Computed values

Q: What does SevenNet-0+D3(BJ) (machine-learned potential) give for Zn5S4Se in Imm2?
A: The unit cell volume is 402.1 Å³, the number of atoms in the cell is 20 and the volume per atom is 20.11 Å³.

Task: estimate the r²SCAN result for NbNi3 in Pmmn.
Answer: unit cell volume 96.32 Å³, number of formula units Z 2 and volume per atom 12.04 Å³

Q: What does r²SCAN give for Fr2PIBr4 in No. 107?
A: The unit cell volume (16 atoms) is 685.3 Å³.

Task: estimate the r2SCAN+rVV10 result for SrSbO2Cl in No. 11.
Answer: unit cell volume (10 atoms) 208.8 Å³

Task: estimate the PBE+D3(BJ) result for NbReS3Te in No. 156.
Answer: unit cell volume (6 atoms) 112.6 Å³

Q: What does HSE give for the silver gallium oxide Ag2GaO4 in No. 88?
A: The unit cell volume is 327.5 Å³ and the number of formula units Z is 4.

Q: What does GGA-PBEsol give for Li3NbS2Se2 in Cmm2?
A: The unit cell volume is 459.2 Å³ and the number of atoms in the cell is 16.

Task: estimate the r²SCAN result for the titanium carbide Ti2C in No. 164.
Answer: unit cell volume 39.84 Å³ and number of formula units Z 1

Q: What does SevenNet-l3i5 (machine-learned potential) give for Hg4CI4 in I4/mmm?
A: The unit cell volume is 510.5 Å³ and the number of atoms in the cell is 18.

Task: estimate the r2SCAN+rVV10 result for the palladium oxide PdO2 in No. 164.
Answer: unit cell volume 33.34 Å³ and number of formula units Z 1

Task: estimate the PET-MAD-S 1.6 (machine-learned potential) result for the magnesium selenide MgSe in No. 136.
Answer: unit cell volume 220.3 Å³ and number of formula units Z 4

Q: What does PET-OMat-S (machine-learned potential) give for intermetallic Co3RuAg6Cu6 in No. 6?
A: The unit cell volume (Z = 1) is 226.1 Å³ and the volume per atom is 14.13 Å³.

Q: What does r²SCAN give for BaPd2Sb2 in P4/nmm?
A: The unit cell volume is 245.6 Å³, the number of atoms in the cell is 10 and the volume per atom is 24.56 Å³.

Task: estimate the GGA-PBEsol result for the titanium niobium arsenide TiNb2As in No. 82.
Answer: unit cell volume (Z = 8) 530.9 Å³

Q: What does r²SCAN give for the manganese chromium vanadium telluride MnCr2VTe6 in No. 141?
A: The unit cell volume is 2224 Å³, the number of atoms in the cell is 80 and the volume per atom is 27.80 Å³.

Task: estimate the rVV10 result for NbMoSSe3 in No. 156.
Answer: unit cell volume 128.6 Å³ and number of formula units Z 1

Q: What does PET-OMat-S (machine-learned potential) give for K2Ca2IBr5 in No. 1?
A: The unit cell volume (10 atoms) is 391.0 Å³.

Task: estimate the PET-OMat-S (machine-learned potential) result for GaAlN2 in P3m1.
Answer: unit cell volume 89.50 Å³ and number of formula units Z 2

Task: estimate the r²SCAN result for YIr3B2 in P6/mmm.
Answer: unit cell volume 80.22 Å³ and number of atoms in the cell 6

Q: What does MACE-MPA-0+D3(BJ) (machine-learned potential) give for Mg2CdS2Se in No. 36?
A: The unit cell volume (24 atoms) is 588.7 Å³.

Task: estimate the PET-OMat-S (machine-learned potential) result for VPO5 in No. 15 (remark: doubtful: it relaxed to a cell whose proportions differ from the given one's by over 8%).
Answer: unit cell volume 339.2 Å³ and number of formula units Z 4

Q: What does r2SCAN+rVV10 give for AgTiPS5 in No. 2?
A: The unit cell volume (32 atoms) is 721.0 Å³.

Q: What does GGA-PBEsol give for the cadmium magnesium sulfide CdMgS2 in No. 160?
A: The unit cell volume (hexagonal axes) is 568.7 Å³ and the number of formula units Z is 6.

Q: What does WC give for β-GaN?
A: The unit cell volume is 92.19 Å³ and the number of formula units Z is 4.